Q: What does r2SCAN+U give for Cs2NiAtO6 (C2/m)?
A: The principal EFG component Vzz at the Cs site is 6.17 ×10²¹ V/m², the ηQ(Cs) is 0.17, the magnitude of the Cs quadrupole coupling constant is 0.512 MHz, the highest nuclear quadrupole resonance frequency of cesium is 0.109 MHz, the principal EFG component Vzz at the Ni site is -4.09 ×10²¹ V/m² and the ηQ(Ni) is 0.81.

Task: estimate the r2SCAN+U+rVV10 result for CdMnCl6 (R-3m).
Answer: principal EFG component Vzz at the Cd site -5.34 ×10²¹ V/m², ηQ(Cd) 0.00, principal EFG component Vzz at the Mn site 0.50 ×10²¹ V/m², ηQ(Mn) 0.00, magnitude of the Mn quadrupole coupling constant 4.01 MHz and highest nuclear quadrupole resonance frequency of manganese 1.20 MHz

Task: estimate the r²SCAN result for Fe4CoNi (C2/m).
Answer: principal EFG component Vzz at the Co site 0.97 ×10²¹ V/m², ηQ(Co) 0.12, magnitude of the Co quadrupole coupling constant 9.86 MHz, highest nuclear quadrupole resonance frequency of cobalt 2.11 MHz, principal EFG component Vzz at the Ni site 1.83 ×10²¹ V/m² and ηQ(Ni) 0.27

Task: estimate the r²SCAN result for Zr2Co2Ga (C2/c).
Answer: principal EFG component Vzz at the Zr site 4.85 ×10²¹ V/m², ηQ(Zr) 0.49, magnitude of the Zr quadrupole coupling constant 20.6 MHz, highest nuclear quadrupole resonance frequency of zirconium 5.93 MHz, principal EFG component Vzz at the Co site 2.23 ×10²¹ V/m² and ηQ(Co) 0.67

Task: estimate the r²SCAN result for TaFeB (P-62m).
Answer: principal EFG component Vzz at the Ta site 3.28 ×10²¹ V/m², ηQ(Ta) 0.19, magnitude of the Ta quadrupole coupling constant 252 MHz, highest nuclear quadrupole resonance frequency of tantalum 53.7 MHz, principal EFG component Vzz at the Fe site -1.59 ×10²¹ V/m² and ηQ(Fe) 0.20

Task: estimate the r²SCAN result for YCoAl2 (Cmcm).
Answer: principal EFG component Vzz at the Y site -8.44 ×10²¹ V/m², ηQ(Y) 0.64, principal EFG component Vzz at the Co site 1.40 ×10²¹ V/m², ηQ(Co) 0.81, magnitude of the Co quadrupole coupling constant 14.2 MHz and highest nuclear quadrupole resonance frequency of cobalt 2.83 MHz

Task: estimate the r²SCAN result for SrMg3Cu2 (P6/mmm).
Answer: principal EFG component Vzz at the Cu site 2.09 ×10²¹ V/m², ηQ(Cu) 0.09, magnitude of the Cu quadrupole coupling constant 11.1 MHz and highest nuclear quadrupole resonance frequency of copper 5.57 MHz

Task: estimate the r²SCAN result for HfFeRh4Zn2 (P4/mmm).
Answer: principal EFG component Vzz at the Rh site -2.10 ×10²¹ V/m² and ηQ(Rh) 0.18

Task: estimate the r2SCAN+rVV10 result for C12H14AgF6N6P (C2/c).
Answer: principal EFG component Vzz at the Ag site -24.2 ×10²¹ V/m², ηQ(Ag) 0.27, principal EFG component Vzz at the P site 0.48 ×10²¹ V/m² and ηQ(P) 0.46

Task: estimate the r²SCAN result for Sr2ZnBiN (P4/mmm).
Answer: principal EFG component Vzz at the N site 7.36 ×10²¹ V/m², ηQ(N) 0.00, magnitude of the N quadrupole coupling constant 3.64 MHz and highest nuclear quadrupole resonance frequency of nitrogen 2.73 MHz

Task: estimate the r²SCAN result for SrPd5Sn3 (Cmcm).
Answer: principal EFG component Vzz at the Sr site 0.10 ×10²¹ V/m², ηQ(Sr) 0.71, magnitude of the Sr quadrupole coupling constant 0.755 MHz and highest nuclear quadrupole resonance frequency of strontium 0.120 MHz

Q: What does r2SCAN+rVV10 give for Sn(BF4)I (C2/m)?
A: The principal EFG component Vzz at the I site is -39.4 ×10²¹ V/m², the ηQ(I) is 0.29, the magnitude of the I quadrupole coupling constant is 656 MHz and the highest nuclear quadrupole resonance frequency of iodine is 194 MHz.

Task: estimate the r²SCAN result for FeNiRhIr (Pmm2).
Answer: principal EFG component Vzz at the Rh site 2.65 ×10²¹ V/m²

Task: estimate the r2SCAN+U result for Rb2LiVCl6 (C2/m).
Answer: principal EFG component Vzz at the Li site 0.014 ×10²¹ V/m², ηQ(Li) 0.03, magnitude of the Li quadrupole coupling constant 0.014 MHz and highest nuclear quadrupole resonance frequency of lithium 0.007 MHz

Task: estimate the r²SCAN result for Na2Yb(CO3)2F (C2/c).
Answer: principal EFG component Vzz at the F site -3.62 ×10²¹ V/m² and ηQ(F) 0.28

Task: estimate the r²SCAN result for BaHg(SeO3)2 (R-3).
Answer: principal EFG component Vzz at the O site 12.4 ×10²¹ V/m², ηQ(O) 0.39, magnitude of the O quadrupole coupling constant 7.70 MHz and highest nuclear quadrupole resonance frequency of oxygen 2.25 MHz

Q: What does r²SCAN give for La5Mg4In4 (I4/m)?
A: The principal EFG component Vzz at the Mg site is 0.86 ×10²¹ V/m², the ηQ(Mg) is 0.27, the magnitude of the Mg quadrupole coupling constant is 4.13 MHz, the highest nuclear quadrupole resonance frequency of magnesium is 1.22 MHz, the principal EFG component Vzz at the In site is 6.78 ×10²¹ V/m² and the ηQ(In) is 0.71.

Q: What does r²SCAN give for Th2ScAl3 (P63/mmc)?
A: The principal EFG component Vzz at the Th site is 4.64 ×10²¹ V/m², the ηQ(Th) is 0.00, the magnitude of the Th quadrupole coupling constant is 349 MHz, the highest nuclear quadrupole resonance frequency of thorium is 105 MHz, the principal EFG component Vzz at the Sc site is 0.46 ×10²¹ V/m² and the ηQ(Sc) is 0.00.

Task: estimate the r²SCAN result for Sr3V2S8 (R-3m).
Answer: principal EFG component Vzz at the V site -1.74 ×10²¹ V/m², ηQ(V) 0.00, magnitude of the V quadrupole coupling constant 2.19 MHz and highest nuclear quadrupole resonance frequency of vanadium 0.470 MHz

Q: What does r2SCAN+U give for Cr2(PO4)3 (R-3)?
A: The principal EFG component Vzz at the P site is 1.05 ×10²¹ V/m² and the ηQ(P) is 0.08.

Task: estimate the r²SCAN result for TiMnCoGa (Pmmm).
Answer: principal EFG component Vzz at the Ti site -1.09 ×10²¹ V/m², ηQ(Ti) 0.07, magnitude of the Ti quadrupole coupling constant 6.50 MHz, highest nuclear quadrupole resonance frequency of titanium 1.39 MHz, principal EFG component Vzz at the Mn site 2.55 ×10²¹ V/m² and ηQ(Mn) 0.59

Q: What does r2SCAN+rVV10 give for K3CePu3Se8 (R-3m)?
A: The principal EFG component Vzz at the K site is -1.14 ×10²¹ V/m², the ηQ(K) is 0.32, the magnitude of the K quadrupole coupling constant is 1.66 MHz and the highest nuclear quadrupole resonance frequency of potassium is 0.845 MHz.

Task: estimate the r²SCAN result for V3Ru4Ge (R-3m).
Answer: principal EFG component Vzz at the Ge site -0.13 ×10²¹ V/m², ηQ(Ge) 0.00, magnitude of the Ge quadrupole coupling constant 0.623 MHz and highest nuclear quadrupole resonance frequency of germanium 0.104 MHz

Q: What does r2SCAN+rVV10 give for KPd2Sb2 (C2/m)?
A: The principal EFG component Vzz at the K site is -1.48 ×10²¹ V/m², the ηQ(K) is 0.63, the magnitude of the K quadrupole coupling constant is 2.16 MHz, the highest nuclear quadrupole resonance frequency of potassium is 1.15 MHz, the principal EFG component Vzz at the Pd site is 4.25 ×10²¹ V/m² and the ηQ(Pd) is 0.83.

Q: What does r²SCAN give for Ca2RhIrSb2 (Ibam)?
A: The principal EFG component Vzz at the Sb site is -10.8 ×10²¹ V/m², the ηQ(Sb) is 0.10, the magnitude of the Sb quadrupole coupling constant is 142 MHz and the highest nuclear quadrupole resonance frequency of antimony is 42.5 MHz.

Task: estimate the r2SCAN+U result for Rb2PuCl5 (Pnma).
Answer: principal EFG component Vzz at the Rb site -1.99 ×10²¹ V/m², ηQ(Rb) 0.99, magnitude of the Rb quadrupole coupling constant 6.43 MHz and highest nuclear quadrupole resonance frequency of rubidium 3.70 MHz

Q: What does r²SCAN give for BaNbO2(AsO4) (P21/c)?
A: The principal EFG component Vzz at the Ba site is -10.2 ×10²¹ V/m², the ηQ(Ba) is 0.28, the magnitude of the Ba quadrupole coupling constant is 58.3 MHz, the highest nuclear quadrupole resonance frequency of barium is 29.5 MHz, the principal EFG component Vzz at the Nb site is -14.1 ×10²¹ V/m² and the ηQ(Nb) is 0.45.

Task: estimate the r2SCAN+rVV10 result for Ca6SbSe4 (Cmcm).
Answer: principal EFG component Vzz at the Sb site -13.9 ×10²¹ V/m², ηQ(Sb) 0.77, magnitude of the Sb quadrupole coupling constant 182 MHz and highest nuclear quadrupole resonance frequency of antimony 50.1 MHz

Task: estimate the r2SCAN+rVV10 result for TlZnAsSe3 (P21/m).
Answer: principal EFG component Vzz at the Tl site 5.40 ×10²¹ V/m², ηQ(Tl) 0.68, principal EFG component Vzz at the Zn site 0.90 ×10²¹ V/m², ηQ(Zn) 0.17, magnitude of the Zn quadrupole coupling constant 2.64 MHz and highest nuclear quadrupole resonance frequency of zinc 0.788 MHz

Task: estimate the r²SCAN result for Sc5RuIn4 (P4/mmm).
Answer: principal EFG component Vzz at the Ru site 8.98 ×10²¹ V/m², ηQ(Ru) 0.00, magnitude of the Ru quadrupole coupling constant 99.9 MHz and highest nuclear quadrupole resonance frequency of ruthenium 30.0 MHz

Task: estimate the r²SCAN result for Zr3Co6Ga2 (Im-3m).
Answer: principal EFG component Vzz at the Zr site 1.69 ×10²¹ V/m², ηQ(Zr) 0.00, magnitude of the Zr quadrupole coupling constant 7.20 MHz, highest nuclear quadrupole resonance frequency of zirconium 2.16 MHz, principal EFG component Vzz at the Co site -1.45 ×10²¹ V/m² and ηQ(Co) 0.15

Q: What does r²SCAN give for Tc3Ru (P63/mmc)?
A: The principal EFG component Vzz at the Tc site is -2.57 ×10²¹ V/m², the ηQ(Tc) is 0.59, the magnitude of the Tc quadrupole coupling constant is 8.01 MHz, the highest nuclear quadrupole resonance frequency of technetium is 1.30 MHz, the principal EFG component Vzz at the Ru site is -0.59 ×10²¹ V/m² and the ηQ(Ru) is 0.00.